Simulation summary

When triclinic La<sub>2</sub>Mo<sub>2</sub>O<sub>9</sub> (P1) is calculated with r²SCAN, the electron DOS mass m<sub>de</sub> is 13 m_0, the effective density of states in the conduction band at room temperature is 1.1e+21 per cm³, the gap to the next-higher conduction band is 0.08 eV, the hole effective mass m<sub>h</sub>* is 6.8 m_0, the m<sub>h</sub>* (DOS) is 9.9 m_0 and the N<sub>v</sub> at room temperature is 7.8e+20 per cm³.
When BaSb2F8 (C2/m) is calculated with r2SCAN+rVV10, the electron DOS mass m<sub>de</sub> is 1.1 m_0, the effective density of states in the conduction band at room temperature is 2.7e+19 per cm³, the gap to the next-higher conduction band is 1.08 eV, the hole effective mass m<sub>h</sub>* is 3.0 m_0, the m<sub>h</sub>* (DOS) is 6.0 m_0 and the N<sub>v</sub> at room temperature is 3.7e+20 per cm³.
When Ca4Ce3PuN8 (R-3m, No. 166) is calculated with r²SCAN, the electron DOS mass m<sub>de</sub> is 13 m_0, the effective density of states in the conduction band at room temperature is 1.1e+21 per cm³, the energy difference from the first conduction band to the next with the same spin is 0.00 eV, the opposite-spin CB edge relative to the overall CB minimum is 0.10 eV, the hole effective mass m<sub>h</sub>* is 1.6 m_0 and the m<sub>h</sub>* (DOS) is 1.4 m_0.
When orthorhombic PtU<sub>2</sub>S<sub>4</sub> (Fdd2) is calculated with r²SCAN, the electron DOS mass m<sub>de</sub> is 2.9 m_0, the effective density of states in the conduction band at room temperature is 1.3e+20 per cm³, the energy difference from the first conduction band to the next with the same spin is 0.00 eV, the opposite-spin CB edge relative to the overall CB minimum is 0.85 eV, the hole effective mass m<sub>h</sub>* is 3.2 m_0 and the m<sub>h</sub>* (DOS) is 4.2 m_0.
We ran r²SCAN on cubic SrHfF<sub>6</sub> (Fm-3m) and found that its electron DOS mass m<sub>de</sub> is 0.66 m_0, its effective density of states in the conduction band at room temperature is 1.4e+19 per cm³, its gap to the next-higher conduction band is 0.49 eV, its hole effective mass m<sub>h</sub>* is 8.1 m_0, its m<sub>h</sub>* (DOS) is 26 m_0 and its N<sub>v</sub> at room temperature is 3.3e+21 per cm³.
We ran r2SCAN+rVV10 on triclinic C<sub>11</sub>H<sub>13</sub>N<sub>5</sub>O<sub>5</sub> (P1) and found that its electron DOS mass m<sub>de</sub> is 5.4 m_0, its effective density of states in the conduction band at room temperature is 3.2e+20 per cm³, its gap to the next-higher conduction band is 0.26 eV, its hole effective mass m<sub>h</sub>* is 5.3 m_0, its m<sub>h</sub>* (DOS) is 4.9 m_0 and its N<sub>v</sub> at room temperature is 2.7e+20 per cm³.
When monoclinic K<sub>2</sub>Au<sub>2</sub>ThTe<sub>4</sub> (C2/m) is calculated with r2SCAN+rVV10, the electron DOS mass m<sub>de</sub> is 0.49 m_0, the effective density of states in the conduction band at room temperature is 8.5e+18 per cm³, the gap to the next-higher conduction band is 0.56 eV, the hole effective mass m<sub>h</sub>* is 0.44 m_0, the m<sub>h</sub>* (DOS) is 1.1 m_0 and the N<sub>v</sub> at room temperature is 2.9e+19 per cm³.
We ran r²SCAN on orthorhombic GaO (Imm2) and found that its electron DOS mass m<sub>de</sub> is 0.28 m_0, its effective density of states in the conduction band at room temperature is 3.6e+18 per cm³, its gap to the next-higher conduction band is 1.89 eV, its hole effective mass m<sub>h</sub>* is 0.57 m_0, its m<sub>h</sub>* (DOS) is 1.9 m_0 and its N<sub>v</sub> at room temperature is 6.4e+19 per cm³.
We ran r2SCAN+rVV10 on monoclinic ordered TlI<sub>0.6</sub>Br<sub>0.4</sub> (C2/m) and found that its electron DOS mass m<sub>de</sub> is 0.56 m_0, its effective density of states in the conduction band at room temperature is 1.1e+19 per cm³, its gap to the next-higher conduction band is 0.88 eV, its hole effective mass m<sub>h</sub>* is 0.43 m_0, its m<sub>h</sub>* (DOS) is 0.77 m_0 and its N<sub>v</sub> at room temperature is 1.7e+19 per cm³.
We ran r2SCAN+rVV10 on orthorhombic NbF<sub>5</sub> (Pmc2<sub>1</sub>) and found that its electron DOS mass m<sub>de</sub> is 12 m_0, its effective density of states in the conduction band at room temperature is 1.1e+21 per cm³, its gap to the next-higher conduction band is 0.00 eV, its hole effective mass m<sub>h</sub>* is 25 m_0, its m<sub>h</sub>* (DOS) is 18 m_0 and its N<sub>v</sub> at room temperature is 1.9e+21 per cm³.
When triclinic C<sub>28</sub>H<sub>28</sub>CuN<sub>2</sub>O<sub>8</sub> (P-1) is calculated with r2SCAN+rVV10, the electron DOS mass m<sub>de</sub> is 12 m_0, the effective density of states in the conduction band at room temperature is 1e+21 per cm³, the energy difference from the first conduction band to the next with the same spin is 1.13 eV, the opposite-spin CB edge relative to the overall CB minimum is 1.11 eV, the hole effective mass m<sub>h</sub>* is 4.0 m_0 and the m<sub>h</sub>* (DOS) is 5.9 m_0.
We ran r²SCAN on triclinic CaAl<sub>2</sub>SiO<sub>6</sub> (P1) and found that its electron DOS mass m<sub>de</sub> is 0.45 m_0, its effective density of states in the conduction band at room temperature is 7.7e+18 per cm³, its gap to the next-higher conduction band is 1.39 eV, its hole effective mass m<sub>h</sub>* is 16 m_0, its m<sub>h</sub>* (DOS) is 13 m_0 and its N<sub>v</sub> at room temperature is 1.1e+21 per cm³.
We ran r2SCAN+rVV10 on monoclinic AcNpN<sub>2</sub>I (P2<sub>1</sub>/m) and found that its electron DOS mass m<sub>de</sub> is 9.2 m_0, its effective density of states in the conduction band at room temperature is 7e+20 per cm³, its energy difference from the first conduction band to the next with the same spin is 0.21 eV, its hole effective mass m<sub>h</sub>* is 4.8 m_0, its m<sub>h</sub>* (DOS) is 8.1 m_0 and its N<sub>v</sub> at room temperature is 5.7e+20 per cm³.
We ran r²SCAN on monoclinic BaAgB<sub>3</sub>S<sub>6</sub> (Cc) and found that its electron DOS mass m<sub>de</sub> is 6.1 m_0, its effective density of states in the conduction band at room temperature is 3.8e+20 per cm³, its gap to the next-higher conduction band is 0.00 eV, its hole effective mass m<sub>h</sub>* is 2.2 m_0, its m<sub>h</sub>* (DOS) is 3.0 m_0 and its N<sub>v</sub> at room temperature is 1.3e+20 per cm³.
We ran r2SCAN+rVV10 on monoclinic KTl<sub>2</sub>Br<sub>4</sub> (P2/m) and found that its electron DOS mass m<sub>de</sub> is 2.3 m_0, its effective density of states in the conduction band at room temperature is 8.8e+19 per cm³, its energy difference from the first conduction band to the next with the same spin is 3.03 eV, its hole effective mass m<sub>h</sub>* is 4.6 m_0, its m<sub>h</sub>* (DOS) is 8.2 m_0 and its N<sub>v</sub> at room temperature is 5.9e+20 per cm³.
We ran r2SCAN+rVV10 on triclinic C<sub>16</sub>H<sub>19</sub>N<sub>2</sub>Sb (P-1) and found that its electron DOS mass m<sub>de</sub> is 8.5 m_0, its effective density of states in the conduction band at room temperature is 6.2e+20 per cm³, its gap to the next-higher conduction band is 0.94 eV, its hole effective mass m<sub>h</sub>* is 12 m_0, its m<sub>h</sub>* (DOS) is 9.1 m_0 and its N<sub>v</sub> at room temperature is 6.9e+20 per cm³.